* Ni$_6$K$_3$Ge$_2$P$_4$ (Cm): PBEsol, quasi-harmonic to first order, at constant pressure molar heat capacity C$_p$ at 300 K using the PBEsol functional 350 J/(mol K)
* TbTa$_4$C$_5$ (terbium tantalum carbide) (R$\bar{3}$m): PBEsol, quasi-harmonic to first order, at constant pressure, with the electrons' part, if any molar heat capacity C$_p$ at 300 K using the PBEsol functional 190 J/(mol K)